Simulation summary

Calculations on ordered BaZr0.5Ti0.5O3 [Fm-3m, No. 225] with DFT (PBEsol) yield a unit-cell volume of 544.6 Å³ and a number of atoms in the cell of 40.